| Crystal | Theory | Remark | Valence offset (film less substrate) [eV] | Conduction offset (film less substrate) [eV] |
|---|---|---|---|---|
| Fm-3m ScN(100) on P42/mnm SnO2(100) | r2SCAN+rVV10 with HSE06 band edges | - | 2.58 | 0.646 |
| F-43m CuBr(110) on F-43m SiGe(110) | r2SCAN+rVV10 with dielectric-dependent hybrid r2SCAN band edges | not checked against measurements | -1.05 | 0.61 |
| MgO(100)/MgRh$_{2}$O$_{4}$(110) interface, lattice match 2 | r2SCAN+rVV10 with HSE06 band edges | - | -0.780 | 2.80 |
| Fm-3m NaCl(100) on F-43m InSb(110) | r2SCAN+rVV10 with HSE06 band edges | - | -3.00 | 3.59 |
| ZnSnP$_{2}$(100)/Si$_{3}$Ge(110) [diamond structure (100)] interface, lattice match 2 | HSE | not checked against measurements | -0.78 | 0.10 |
| Sr$_{2}$ZnN$_{2}$(001)/Ba$_{2}$CaWO$_{6}$(110) interface | r2SCAN+rVV10 with HSE06 band edges | - | 2.70 | 0.07 |
| tetragonal Cu2ZnGeS4(001) on rhombohedral GeSb2Te4(0001) | r2SCAN+rVV10 with HSE06 band edges | - | -0.325 | 1.11 |
| CaZrO$_{3}$(100)/Y$_{2}$MoO$_{6}$(010) interface, lattice match 2 | r2SCAN+rVV10 with HSE06 band edges | - | -0.334 | 1.97 |
| ZnSiN$_{2}$(010)/GeAsSe(001) interface | r2SCAN+rVV10 with HSE06 band edges | - | -0.23 | 2.37 |
| Pnma BaI2(100) on C2/c BiVO4(010) | r2SCAN+rVV10 with HSE06 band edges | - | 1.29 | 2.05 |
| Cu$_{2}$MgSiSe$_{4}$(110)/CaO(100) interface | r2SCAN+rVV10 with HSE06 band edges | - | 1.22 | -1.98 |
| RbLuS$_{2}$(0001)/CeO$_{2}$(111) interface | r2SCAN+rVV10 with HSE06 band edges | - | 2.39 | 2.15 |
| NaF(100)/SnO$_{2}$(110) interface, lattice match 2 | r2SCAN+rVV10 with HSE06 band edges | - | -3.04 | 2.94 |
| LaBr$_{3}$(10$\bar{1}$1)/GaAs(110) interface, lattice match 3 | r2SCAN+rVV10 with HSE06 band edges | - | -2.54 | 0.555 |
| SrBi$_{2}$O$_{4}$(100)/hexagonal MoTe$_{2}$(0001) interface | r2SCAN+rVV10 with HSE06 band edges | - | -0.587 | 1.74 |
| R-3c MgCO3(10-14) on R-3c FeBO3(10-14) | r2SCAN+rVV10 with HSE06 band edges | - | -0.69 | 2.73 |